Calculated properties

Calculations on Sr2GaWO6 [P21/c] with r2SCAN+U yield an electrons per atom (filled shells, Ga 4s) of 0.5, a band centre from the valence band top (filled shells, Ga 4s) of -8.61 eV, an electrons per atom (filled shells, Ga 4p) of 0.7, a band centre from the valence band top (filled shells, Ga 4p) of -6.26 eV, an electrons per atom (filled shells, W 5d) of 3.3 and a band centre from the valence band top (filled shells, W 5d) of -5.51 eV.

Calculations on Co3Sn2AgIn2 [R3m] (on the lattice of Co3Ni2AgIn2) with BEEF-vdW yield a net moment of 0.1 μB per atom.

With PET-OMat-S (machine-learned potential), we obtain for Fe3Rh5 [P4/mmm, no. 123] a bulk modulus of 78 GPa.

With DFT-r2SCAN, we obtain for Y4ZnS2 [Cmcm] a reflectance (450 nm) of 39 %, a reflectance (550 nm) of 41 %, a reflectance (633 nm) of 42 % and a reflectance (650 nm) of 44 %.

With r2SCAN, with independent particles, we obtain for Ca2Pd3Sb4 [I4/mmm] a film's extinction coefficient k at 365 nm of 2.01 and a film's refractive index n at 365 nm of 2.32.

With DFT-r2SCAN, we obtain for MgCd2UO6 [P2_1/c, no. 14] a hole mass (at 7° from the normal to the bc plane) of 1.3 m_e, a hole mass (along b) of 1.4 m_e and a hole mass (at 7° from c) of 4.4 m_e.

Calculations on Ho2Te4O11 [C2/c, no. 15] with DFT-r2SCAN yield a mean Bader basin volume (Ho) of 12.5 Å³, a mean Bader basin volume (Te) of 17.3 Å³ and a mean Bader basin volume (O) of 13.6 Å³.

Calculations on AgBi2SbS6 [R3, no. 146] with DFT-HSE06 yield an electronic permittivity of 9.88, a refractive index of 3.14, a birefringence of 0.170, a reflectance below the gap of 0.268 and an electronic polarisability of 43.1 Å³ per formula unit.

Calculations on BiClF8 [P-1] with r2SCAN with spin–orbit coupling yield a valence spin splitting of 0.00 meV, a valence spin splitting coefficient α of 0.00 eV Å, a conduction spin splitting of 0.00 meV and a conduction spin splitting coefficient α of 0.00 eV Å.

Calculations on C9H3Cl3N4O5 [P21] with r2SCAN+rVV10 yield an electron density of states mass of 5.5 m_e, an effective density of conduction states at 300 K of 3.2e+20 per cm³, a distance to the next conduction band of 0.07 eV, a hole mass of 9.8 m_e, a hole density of states mass of 7.4 m_e and an effective density of valence states at 300 K of 5e+20 per cm³.

With DFT-r2SCAN, we obtain for a (210)-oriented surface of Sr3NF3 [Pm-3m, no. 221] (half a layer of SrF2 termination above Sr2NF) a surface energy of 0.8 J/m².

With r2SCAN+U, we obtain for Fe4(PO4)3 [C2/c, no. 15] an energy above hull of 19 meV/atom and a density of 3.74 g/cm³.

With r2SCAN+U, we obtain for NaCaMgFeSi4O12 [C2, no. 5] a net moment of 0.0 μB per atom.

With r2SCAN with spin–orbit coupling, we obtain for p-type transport in AuInS [P2_1/c, no. 14] (remark: The undoped crystal's own electrons and holes change the coefficient by 10 μV/K or more up to 10¹⁸ per cm³ at 900 K, and the second set's often at heavier doping and lower temperature too. Those values hang on the gap, and on giving electrons and holes the same relaxation time. r2SCAN usually makes a gap too narrow. HSE06 gives these bands a gap of 1.37 eV) a Seebeck coefficient at 300 K (doping 1e+18 per cm³) of 505 μV/K, a Seebeck coefficient at 300 K (doping 1e+19 per cm³) of 311 μV/K, a Seebeck coefficient at 300 K (doping 1e+20 per cm³) of 151 μV/K and a Seebeck coefficient at 300 K (doping 1e+21 per cm³) of 60 μV/K.

Calculations on a neutral vacancy on the barium sublattice in BaSb2F12 [P-1, no. 2] (in the barium-rich limit) with r2SCAN+rVV10 yield a unrelaxed formation energy of 16.94 eV.

Calculations on CaCuAg [P21/c] with DFT-r2SCAN yield a mean Bader charge (Ca) of 1.37 e, a mean Bader charge (Cu) of -0.63 e and a mean Bader charge (Ag) of -0.74 e.

With DFT-r2SCAN, we obtain for CaLu2O4 [Pnma] a bulk modulus of 127 GPa.

Calculations on MnFe2NiAl2 [Amm2, no. 38] with DFT-PBEsol yield a volume of 11 Å³ per atom.

With r2SCAN+rVV10, we obtain for Li2TeCl6 [P-31m, no. 162] a shear modulus of 10.0 GPa, a Young's modulus of 25.2 GPa, a Poisson ratio of 0.25, a density of 2.84 g/cm³, a hydrostatic bulk modulus of 15.7 GPa and a universal anisotropy index of 2.2.

With r2SCAN+rVV10, we obtain for K2NbBr2Cl4 [C2/m] an energy above hull of 3 meV/atom, a cohesive energy of 3.68 eV/atom and a density of 3.11 g/cm³.

Calculations on YSc4Rh5 [P4/mmm, no. 123] with DFT-r2SCAN yield a permittivity at 633 nm (ε1) of -5.0 and a permittivity at 633 nm (ε2) of 12.

Calculations on La3Ta2N6 [I4/mmm, no. 139] with DFT-r2SCAN yield a mean linear thermal expansion (1000 K) of 9.2 ppm/K and a mean linear thermal expansion (1300 K) of 9.3 ppm/K.

With DFT-PBEsol, we obtain for NaCdAsO4 [I-4, no. 82] a lowest optical phonon at the zone centre (negative if imaginary) of 96.43 cm⁻¹, a mean electronic relative permittivity of 2.958, a long-wavelength refractive index (mean over directions) of 1.720 and a birefringence (extraordinary less ordinary index) of 0.081.

With DFT-r2SCAN, we obtain for SrCaGaSn [Amm2, no. 38] an elastic constant (C11) of 87.2 GPa, an elastic constant (C12) of 18.7 GPa, an elastic constant (C13) of 17.8 GPa, an elastic constant (C22) of 70.9 GPa, an elastic constant (C23) of 19.4 GPa and an elastic constant (C33) of 73.1 GPa.

Calculations on FrTlCl2 [R-3m, no. 166] with r2SCAN+rVV10 yield a field gradient Vzz (Fr) of -12.1 ×10²¹ V/m², a field gradient's asymmetry (Fr) of 0.00, a field gradient Vzz (Tl) of 3.66 ×10²¹ V/m², a field gradient's asymmetry (Tl) of 0.00, a field gradient Vzz (Cl) of -0.24 ×10²¹ V/m² and a field gradient's asymmetry (Cl) of 0.00.

Calculations on SrCu2GeSe4 [Ama2, no. 40] with DFT-r2SCAN yield a mean phonon frequency (Sr) of 95 cm-1, a mean phonon frequency (Cu) of 115 cm-1, a mean phonon frequency (Ge) of 198 cm-1 and a mean phonon frequency (Se) of 145 cm-1.

Calculations on Rb2Li3F5 [Ibam] with DFT-HSE06 yield a computed band gap of 7.6 eV.

With r2SCAN+U+rVV10, we obtain for Na2Fe2Cl7 [P21] an other spins edge below the valence band top of 0.86 eV and an other spins edge above the conduction band bottom of 2.01 eV.

Calculations on p-type transport in CaMg2Bi2 [P-3m1, no. 164] with r2SCAN with spin–orbit coupling (remark: The undoped crystal's own electrons and holes change the coefficient by 10 μV/K or more up to 10¹⁸ per cm³ at 600 K and up to 10¹⁹ at 900 K, and the second set's often at heavier doping and lower temperature too. Those values hang on the gap, and on giving electrons and holes the same relaxation time. r2SCAN usually makes a gap too narrow. HSE06 gives these bands a gap of 0.51 eV) yield a highest power factor over relaxation time (with a coefficient of at least 100 microvolt per K, 300 K) of 3.2 ×10¹⁰ W/(m K² s).

Calculations on CdSnP2 chalcopyrite with DFT (LDA) yield a lowest optical phonon at the zone centre (negative if imaginary) of 56.92 cm⁻¹.

Calculations on Hf3Mn2Cu [P4/mmm, no. 123] with DFT-r2SCAN yield an electrons per atom (filled shells, Hf 5d) of 3.2, a band centre from the Fermi level (filled shells, Hf 5d) of -2.12 eV, an electrons per atom (filled shells, Mn 3d) of 5.6, a band centre from the Fermi level (filled shells, Mn 3d) of -2.56 eV, an electrons per atom (filled shells, Cu 3d) of 9.6 and a band centre from the Fermi level (filled shells, Cu 3d) of -3.58 eV.

With DFT-r2SCAN, we obtain for a (101)-oriented surface of SrNi2P2 [I4/mmm, no. 139] (P termination above Ni) a tensile surface stress averaged over directions of 1.3 N/m.